Crystal; Space group; System; Method; Result
MgAs2; I4122; Zn on As's site; the study of a defect (r2SCAN, against HSE06's band edges); defect's formation energy in mid-gap, under the growth that favours it 1.97 eV
CdSb2; I4122; interstitial Zn; the study of a defect (r2SCAN+rVV10, against HSE06's band edges); "defect's formation energy in mid-gap, under the growth that favours it 0.20 eV; interstitial's formation energy in mid-gap, from its element 0.03 eV"
corundum-type Mg4Nb2O9; -; lithium substitutional on magnesium; the study of a defect (r2SCAN, against HSE06's band edges, with one trapped carrier's self-interaction removed); defect's formation energy in mid-gap, under the growth that favours it 0.38 eV
Cu2HgSiTe2Se2; C2; interstitial Na; the study of a defect (r2SCAN+rVV10, against HSE06's band edges); "defect's formation energy in mid-gap, under the growth that favours it 1.48 eV; interstitial's formation energy in mid-gap, from its element -0.52 eV"
AgMg2InSe4; Cm; iron in an interstitial position; the study of a defect (r2SCAN+rVV10, against HSE06's band edges); "defect's formation energy in mid-gap, under the growth that favours it 1.98 eV; interstitial's formation energy in mid-gap, from its element 1.75 eV"
MgZnSn2As4; I-4; manganese substitutional on tin; the study of a defect (r2SCAN+rVV10, against HSE06's band edges); defect's formation energy in mid-gap, under the growth that favours it 1.32 eV